| crystal | space group | method | remark | total magnetic moment [μB per formula unit] |
|---|---|---|---|---|
| Ni$_{2}$CoCuIn$_{2}$ intermetallic | P3m1, no. 156 | TM | another spin order may be lower | 1.23 |